Calculated properties

At the r2SCAN+rVV10 level, HfSb₂ (space group Immm, No. 71) (no spin) shows a formation enthalpy of -0.40 eV atom⁻¹.
At the r²SCAN level, YGa₂Bi (space group P4/mmm, No. 123) shows an absorption cross section per unit volume of a small sphere in water from 400 to 700 nm of 11 μm²/μm³ and an absorption cross section per unit volume of a small sphere in water from 700 to 1350 nm of 2.6 μm²/μm³.
At the r2SCAN with HSE06 band edges level, the Ra self-interstitial (Raᵢ) in Ra₂In₂O₅ (space group Ima2, No. 46) (in the growth that favours it most) (remark: further charges may be stable) shows a formation energy at the VBM for charge state +1 of 1.37 eV and a formation energy at the VBM for charge state 0 of 3.24 eV.
At the r²SCAN level, LaPd₃Al₂ (space group Cmcm, No. 63) shows a La 5d orbital occupancy per atom of 1.9, an E_F-referenced center of mass of the occupied La 5d partial DOS of -2.47 eV, a La 4f orbital occupancy per atom of 0.2, an E_F-referenced center of mass of the occupied La 4f partial DOS of -2.14 eV, a Pd 4d orbital occupancy per atom of 9.3 and an E_F-referenced center of mass of the occupied Pd 4d partial DOS of -3.43 eV.
At the r²SCAN level, Mg₆NiIn₃ (space group Pnnm, No. 58) shows a Ni 3d contribution to N(E_F) in states per eV per Ni atom of 0.38, an In 5s contribution to N(E_F) in states per eV per In atom of 0.091 and an In 5p contribution to N(E_F) in states per eV per In atom of 0.50.
According to r2SCAN+rVV10, Ba₂SnTe₂S₂ (space group P2₁/m, No. 11) (at 300 K) has a cutoff frequency for 50% of the phonon heat transport of 27 cm-1 and a cutoff frequency for 90% of the phonon heat transport of 91 cm-1.
According to r2SCAN with HSE06 band edges, a vacant Ca site (VCa) in BaCa₂MgSi₂O₈ (space group P3̄, No. 147) (in the growth that favours it most) has a formation energy at the VBM for charge state +2 of 3.52 eV, a formation energy at the VBM for charge state +1 of 4.47 eV, a formation energy at the VBM for charge state 0 of 4.20 eV, a formation energy at the VBM for charge state -1 of 4.58 eV and a formation energy at the VBM for charge state -2 of 6.58 eV.
At the r2SCAN with spin–orbit coupling level, mobile holes (h⁺) in ScSe₂ (space group C2/m, No. 12) (remark: The undoped crystal's own electrons and holes change the coefficient by 10 μV/K or more up to 10¹⁹ per cm³ at 600 K and up to 10¹⁹ at 900 K, and the second set's often at heavier doping and lower temperature too. Those values hang on the gap, and on giving electrons and holes the same relaxation time. r2SCAN usually makes a gap too narrow. HSE06 gives these bands a gap of 0.87 eV) shows a maximum PF/τ at 300 K of 5.1 ×10¹⁰ W/(m K² s), a maximum PF/τ at 600 K of 19 ×10¹⁰ W/(m K² s) and a maximum PF/τ at 900 K of 36 ×10¹⁰ W/(m K² s).